DFT results

We ran a learned potential, harmonic, on a structure that the potential relaxed and DFT didn't on CuTa2O6 (P21/c) (element: Cu) and found that its MLIP-predicted lowest ω_opt(Γ) (< 0 if imaginary) is 43 1/cm, its MLIP highest zone-center phonon frequency without the non-analytical correction is 919 1/cm, its lowest cell-doubling zone-boundary phonon frequency (MLIP, imaginary modes shown as negative) is 38 1/cm, its largest imaginary phonon frequency from a machine-learning potential (given as negative, 0 if none) is 0 1/cm, its highest phonon frequency from a machine-learned interatomic potential is 924 1/cm and its mean phonon frequency ⟨ω⟩ (MLIP) is 363 1/cm.
We ran PET-OMat, harmonic, on a structure that the potential relaxed and DFT didn't on GeMnS3 (C2221) and found that its MLIP-predicted lowest ω_opt(Γ) (< 0 if imaginary) is 80 1/cm, its MLIP highest zone-center phonon frequency without the non-analytical correction is 383 1/cm, its lowest cell-doubling zone-boundary phonon frequency (MLIP, imaginary modes shown as negative) is 37 1/cm, its largest imaginary phonon frequency from a machine-learning potential (given as negative, 0 if none) is 0 1/cm, its highest phonon frequency from a machine-learned interatomic potential is 396 1/cm and its mean phonon frequency ⟨ω⟩ (MLIP) is 211 1/cm.
We ran PET-OMat, harmonic, on a structure that the potential relaxed and DFT didn't on Mg2WFe (P4/nmm) and found that its MLIP-predicted lowest ω_opt(Γ) (< 0 if imaginary) is 6 1/cm, its MLIP highest zone-center phonon frequency without the non-analytical correction is 263 1/cm, its lowest cell-doubling zone-boundary phonon frequency (MLIP, imaginary modes shown as negative) is 2 1/cm, its largest imaginary phonon frequency from a machine-learning potential (given as negative, 0 if none) is 0 1/cm, its highest phonon frequency from a machine-learned interatomic potential is 276 1/cm and its mean phonon frequency ⟨ω⟩ (MLIP) is 165 1/cm.